First-principles data

[r²SCAN] Bi1 C1 Ti3 [Cmcm, no. 63]: energy above hull = 0.0 meV/atom, cohesive energy = 5.38 eV/atom, states at Fermi level = 0.57 per eV per atom, unenhanced Sommerfeld coefficient = 6.75 mJ/(mol K²), density = 7.49 g/cm³, formation energy with spin-orbit coupling = -0.570 eV/atom
[PBEsol+DMFT] Co4 Pt1 Ti1 [F-43m, no. 216], -1.5% biaxial strain in (111), no Poisson relaxation: electronic heat capacity coefficient γ = 67.50 mJ/(mol K²)
[PBEsol+DMFT] Mo1 Se1 Te1 [P3m1, no. 156]: electronic heat capacity coefficient γ = 2.637 mJ/(mol K²)
[r²SCAN] Co2 Fe8 Ni1 [C2/m, no. 12]: energy above hull = 25 meV/atom, cohesive energy = 4.77 eV/atom, states at Fermi level = 0.48 per eV per atom, unenhanced Sommerfeld coefficient = 12.3 mJ/(mol K²), density = 8.15 g/cm³
[r²SCAN] Au1 Pd5 Te1 [P4/mmm, no. 123]: energy above hull = 3 meV/atom, cohesive energy = 3.94 eV/atom, states at Fermi level = 0.46 per eV per atom, unenhanced Sommerfeld coefficient = 7.70 mJ/(mol K²), density = 11.81 g/cm³, formation energy with spin-orbit coupling = -0.191 eV/atom
[r²SCAN] CaPt12B6 [R-3m]: energy above hull = 131 meV/atom, cohesive energy = 5.96 eV/atom, states at Fermi level = 0.30 per eV per atom, unenhanced Sommerfeld coefficient = 13.5 mJ/(mol K²), density = 14.55 g/cm³, formation energy with spin-orbit coupling = -0.277 eV/atom
[r²SCAN] Ag1 Cu7 [P4/mmm, no. 123]: vibrational entropy (50 K) = 22.4 J/(mol K), vibrational entropy (100 K) = 86.4 J/(mol K), vibrational entropy (200 K) = 196.0 J/(mol K), vibrational entropy (298 K) = 269.6 J/(mol K), vibrational entropy (600 K) = 404.8 J/(mol K), vibrational entropy (1000 K) = 505.6 J/(mol K)
[PBEsol+DMFT] ZrMoS2Te2 [P-6m2]: electronic heat capacity coefficient γ = 7.176 mJ/(mol K²)
[r²SCAN+rVV10, harmonic, at constant volume] Bi2 O2 S3 Sr2 [C2/m, no. 12]: harmonic heat capacity at 298 K by r2SCAN = 203.4 J/(mol K)
[r²SCAN] La2NiSnN [P21/m]: energy above hull = 32 meV/atom, cohesive energy = 5.09 eV/atom, states at Fermi level = 0.34 per eV per atom, unenhanced Sommerfeld coefficient = 4.00 mJ/(mol K²), density = 6.80 g/cm³, formation energy with spin-orbit coupling = -0.978 eV/atom
[r²SCAN] Ag4 Ba1 [Fmmm, no. 69]: energy above hull = 34 meV/atom, cohesive energy = 2.86 eV/atom, states at Fermi level = 0.23 per eV per atom, unenhanced Sommerfeld coefficient = 2.65 mJ/(mol K²), density = 7.57 g/cm³
[r²SCAN] Al1 H3 [R-3c, no. 167]: isochoric heat capacity (50 K) = 2.4 J/(mol K), isochoric heat capacity (100 K) = 10.0 J/(mol K), isochoric heat capacity (200 K) = 24.8 J/(mol K), isochoric heat capacity (298 K) = 38.0 J/(mol K), isochoric heat capacity (600 K) = 66.4 J/(mol K), isochoric heat capacity (1000 K) = 83.2 J/(mol K) [expt.: heat capacity 40 J/(mol K)]